Calculated properties

MgAl2Se4 in R-3m, Al on Mg's site, in the growth that favours it most | r2SCAN+rVV10 with HSE06 band edges (remark: further charges may be stable) | defect formation energy of the +1 charge state for EF at the valence band edge: -1.45 eV
magnesium germanium nitride in Cm, Al_Mg defect, 2a site (0, 0, 0), in equilibrium with the host's decomposition products | r2SCAN with HSE06 band edges | defect formation energy of the +1 charge state for EF at the valence band edge: -1.20 eV | defect formation energy of the 0 charge state for EF at the valence band edge: 1.52 eV
ordered MgSe0.75S0.25 in Pmn21, F_Se defect, Wyckoff position 4b at (0.25, 0.33, 0.12), most favourable chemical potential limit for the defect | r2SCAN+rVV10 with HSE06 band edges | defect formation energy of the +1 charge state for EF at the valence band edge: -0.94 eV | defect formation energy of the 0 charge state for EF at the valence band edge: 2.05 eV | defect formation energy of the -1 charge state for EF at the valence band edge: 5.42 eV
Ge2SiAs3 in C2/m, V_Ge defect, Wyckoff position 4i (0.26, 0, 0.7), at the chemical potential limit that most favours the defect | r2SCAN+rVV10 with HSE06 band edges (remark: further charges may be stable) | defect formation energy of the -1 charge state for EF at the valence band edge: 1.97 eV | defect formation energy of the -2 charge state for EF at the valence band edge: 3.16 eV | defect formation energy of the -3 charge state for EF at the valence band edge: 5.07 eV
ScGa3N4 in Cm, Ga vacancy, site 2a at 0.5 0 0.49, in the growth that favours it most | r2SCAN with HSE06 band edges (remark: further charges may be stable) | defect formation energy of the +3 charge state for EF at the valence band edge: 3.71 eV | defect formation energy of the +2 charge state for EF at the valence band edge: 4.14 eV | defect formation energy of the +1 charge state for EF at the valence band edge: 5.58 eV | defect formation energy of the 0 charge state for EF at the valence band edge: 7.41 eV | defect formation energy of the -1 charge state for EF at the valence band edge: 8.61 eV | defect formation energy of the -2 charge state for EF at the valence band edge: 10.43 eV
K3ErSi3O8(OH)2 in Pnma, V_H defect, growth conditions most conducive to defect formation | r2SCAN with HSE06 band edges | defect formation energy of the 0 charge state for EF at the valence band edge: 1.71 eV | defect formation energy of the -1 charge state for EF at the valence band edge: 3.65 eV
rhombohedral Bi2Te3 in R-3m, Pb on Bi's site, in the growth that favours it most | r2SCAN+rVV10 with HSE06 band edges | defect formation energy of the 0 charge state for EF at the valence band edge: 0.49 eV | defect formation energy of the -1 charge state for EF at the valence band edge: 0.49 eV
Ba3HfF10 in Cmcm, Hf_i defect, growth conditions most conducive to defect formation | r2SCAN with HSE06 band edges | defect formation energy of the +3 charge state for EF at the valence band edge: -13.90 eV | defect formation energy of the +2 charge state for EF at the valence band edge: -8.70 eV | defect formation energy of the +1 charge state for EF at the valence band edge: -2.05 eV | defect formation energy of the -1 charge state for EF at the valence band edge: 14.64 eV
chalcopyrite BeSnP2, Sn_i defect, growth conditions most conducive to defect formation | r2SCAN with HSE06 band edges | defect formation energy of the +1 charge state for EF at the valence band edge: 4.27 eV | defect formation energy of the 0 charge state for EF at the valence band edge: 4.40 eV
Ba2CaF6 in Immm, Ca_Ba defect, growth conditions most conducive to defect formation | r2SCAN with HSE06 band edges (remark: further charges may be stable) | defect formation energy of the 0 charge state for EF at the valence band edge: 0.06 eV
Ca3SiO in Imma, Ca vacancy, site 8g at 0.25 0.52 0.25, in the growth that favours it most | r2SCAN with HSE06 band edges | defect formation energy of the 0 charge state for EF at the valence band edge: 1.45 eV | defect formation energy of the -1 charge state for EF at the valence band edge: 1.45 eV | defect formation energy of the -2 charge state for EF at the valence band edge: 1.46 eV
Ag3PSe4 in Pmn21, As_Se defect, Wyckoff position 4b at (0.23, 0.64, 0.5), most favourable chemical potential limit for the defect | r2SCAN with HSE06 band edges (remark: further charges may be stable) | defect formation energy of the 0 charge state for EF at the valence band edge: 1.41 eV | defect formation energy of the -1 charge state for EF at the valence band edge: 2.23 eV
CeHf3O8 in P-1, Hf vacancy, site 2i at 0.23 0.71 0.99, in the growth that favours it most | r2SCAN with HSE06 band edges (remark: further charges may be stable) | defect formation energy of the +2 charge state for EF at the valence band edge: 4.05 eV | defect formation energy of the +1 charge state for EF at the valence band edge: 4.51 eV | defect formation energy of the 0 charge state for EF at the valence band edge: 5.94 eV | defect formation energy of the -1 charge state for EF at the valence band edge: 7.60 eV | defect formation energy of the -2 charge state for EF at the valence band edge: 9.39 eV | defect formation energy of the -4 charge state for EF at the valence band edge: 12.90 eV
TlAlSiO4 in Pnma, Pb on Tl's site, in the growth that favours it most | r2SCAN with HSE06 band edges (remark: further charges may be stable) | defect formation energy of the +1 charge state for EF at the valence band edge: -2.81 eV | defect formation energy of the 0 charge state for EF at the valence band edge: 0.85 eV | defect formation energy of the -1 charge state for EF at the valence band edge: 6.02 eV
zinc antimonate in P42/mnm, Li_Zn defect, growth conditions most conducive to defect formation | r2SCAN with HSE06 band edges (remark: further charges may be stable) | defect formation energy of the 0 charge state for EF at the valence band edge: 2.18 eV | defect formation energy of the -1 charge state for EF at the valence band edge: 2.75 eV
RbLuO2 in R-3m, Cl_O defect, growth conditions most conducive to defect formation | r2SCAN with HSE06 band edges (remark: further charges may be stable) | defect formation energy of the 0 charge state for EF at the valence band edge: 4.59 eV
Rb4Th2(P2Se6)3 in P-1, V_Th defect, Wyckoff position 2i (0.19, 0.78, 0.28), at the chemical potential limit that most favours the defect | r2SCAN+rVV10 with HSE06 band edges (remark: further charges may be stable) | defect formation energy of the 0 charge state for EF at the valence band edge: 1.09 eV | defect formation energy of the -1 charge state for EF at the valence band edge: 2.11 eV | defect formation energy of the -2 charge state for EF at the valence band edge: 3.22 eV
Mg3Te2Se in Cc, Li_Mg defect, at (0, 0.07, 0) on Wyckoff site 4a, growth optimized to form this defect | r2SCAN+rVV10 with HSE06 band edges (remark: further charges may be stable) | defect formation energy of the 0 charge state for EF at the valence band edge: 1.02 eV | defect formation energy of the -1 charge state for EF at the valence band edge: 1.90 eV
NaZnP in P4/nmm, V_Zn defect, growth conditions most conducive to defect formation | r2SCAN with HSE06 band edges | defect formation energy of the 0 charge state for EF at the valence band edge: 1.90 eV | defect formation energy of the -1 charge state for EF at the valence band edge: 1.94 eV | defect formation energy of the -2 charge state for EF at the valence band edge: 2.09 eV
Ba3Y2O6 in I4/mmm, V_O defect, 8g site at (0, 0.5, 0.08), under growth conditions most favorable to the defect | r2SCAN with HSE06 band edges (remark: further charges may be stable) | defect formation energy of the +2 charge state for EF at the valence band edge: -5.48 eV | defect formation energy of the +1 charge state for EF at the valence band edge: -2.60 eV | defect formation energy of the 0 charge state for EF at the valence band edge: 1.07 eV
Te2SO7 in Pmn21, V_O defect, at (0, 0.06, 0.09) on Wyckoff site 2a, growth optimized to form this defect | r2SCAN+rVV10 with HSE06 band edges (remark: further charges may be stable; The perfect crystal gains by a distortion that a defect or a carrier set off in another calculation, so it is probably unstable at 0 K, and these numbers are for the undistorted form) | defect formation energy of the +2 charge state for EF at the valence band edge: -2.28 eV | defect formation energy of the +1 charge state for EF at the valence band edge: -0.24 eV | defect formation energy of the 0 charge state for EF at the valence band edge: 1.19 eV
DyPtSb in F-43m, As on Sb's site, in the growth that favours it most | r2SCAN with HSE06 band edges | defect formation energy of the 0 charge state for EF at the valence band edge: 0.40 eV
AgBi2InS5 in Cmc21, Mg on In's site, in the growth that favours it most | r2SCAN with HSE06 band edges (remark: further charges may be stable) | defect formation energy of the +1 charge state for EF at the valence band edge: 0.64 eV | defect formation energy of the -1 charge state for EF at the valence band edge: 0.80 eV
BaMo4O8(PO4)2 in I-42m, Ta_Mo defect, growth conditions most conducive to defect formation | r2SCAN with HSE06 band edges | defect formation energy of the +1 charge state for EF at the valence band edge: 0.33 eV | defect formation energy of the 0 charge state for EF at the valence band edge: 1.28 eV | defect formation energy of the -1 charge state for EF at the valence band edge: 3.89 eV
La(CN2)Cl in P21/m, interstitial N, in equilibrium with the phases into which the crystal would decompose | r2SCAN with HSE06 band edges (remark: further charges may be stable) | defect formation energy of the -3 charge state for EF at the valence band edge: 12.91 eV
Cd2SiAs4 in Pnma, Si vacancy, in the growth that favours it most | r2SCAN with HSE06 band edges (remark: further charges may be stable) | defect formation energy of the +2 charge state for EF at the valence band edge: 2.00 eV | defect formation energy of the +1 charge state for EF at the valence band edge: 1.56 eV | defect formation energy of the 0 charge state for EF at the valence band edge: 1.57 eV | defect formation energy of the -2 charge state for EF at the valence band edge: 2.07 eV
SVAP in P63/m, F_O defect, Wyckoff position 12i (0.09, 0.34, 0.57), at the chemical potential limit that most favours the defect | r2SCAN with HSE06 band edges (remark: further charges may be stable) | defect formation energy of the +1 charge state for EF at the valence band edge: -2.58 eV | defect formation energy of the 0 charge state for EF at the valence band edge: 1.17 eV
ZnAl10O16 in R3m, Mg_Al defect, at (0, 0, 0.62) on Wyckoff site 3a, growth optimized to form this defect | r2SCAN with HSE06 band edges (remark: further charges may be stable) | defect formation energy of the 0 charge state for EF at the valence band edge: 0.91 eV | defect formation energy of the -1 charge state for EF at the valence band edge: 2.20 eV
zinc-blende GeSi in F-43m, Hf on Si's site, in the growth that favours it most | r2SCAN with HSE06 band edges | defect formation energy of the +1 charge state for EF at the valence band edge: 4.03 eV | defect formation energy of the 0 charge state for EF at the valence band edge: 4.18 eV | defect formation energy of the -1 charge state for EF at the valence band edge: 5.09 eV | defect formation energy of the -2 charge state for EF at the valence band edge: 6.61 eV | defect formation energy of the -3 charge state for EF at the valence band edge: 7.96 eV
orthorhombic magnesium silicon nitride, N_Si defect, growth conditions most conducive to defect formation | r2SCAN with HSE06 band edges | defect formation energy of the +1 charge state for EF at the valence band edge: 6.28 eV | defect formation energy of the 0 charge state for EF at the valence band edge: 8.12 eV | defect formation energy of the -1 charge state for EF at the valence band edge: 10.98 eV | defect formation energy of the -2 charge state for EF at the valence band edge: 14.96 eV | defect formation energy of the -3 charge state for EF at the valence band edge: 19.98 eV
half-Heusler DyNiBi, N_Bi defect, growth conditions most conducive to defect formation | r2SCAN with HSE06 band edges | defect formation energy of the 0 charge state for EF at the valence band edge: 4.95 eV | defect formation energy of the -1 charge state for EF at the valence band edge: 5.01 eV | defect formation energy of the -2 charge state for EF at the valence band edge: 5.26 eV | defect formation energy of the -3 charge state for EF at the valence band edge: 5.64 eV | defect formation energy of the -4 charge state for EF at the valence band edge: 6.04 eV
Mg6TiO8 in Fm-3m, V_Mg defect, growth conditions most conducive to defect formation | r2SCAN with HSE06 band edges | defect formation energy of the +2 charge state for EF at the valence band edge: 3.04 eV | defect formation energy of the -1 charge state for EF at the valence band edge: 4.84 eV | defect formation energy of the -2 charge state for EF at the valence band edge: 6.69 eV